Calculated properties

Q: What does r²SCAN+D3(BJ) give for TeSe2 (space group C2)?
A: The unit cell volume is 173.2 Å³ and the number of formula units Z is 2.